Simulation summary

* NdYIn2O6 [P31m]: r2SCAN+rVV10 incompressibility 156 GPa
* Al8BiP7 [F-43m]: DFT (r2SCAN) incompressibility 82 GPa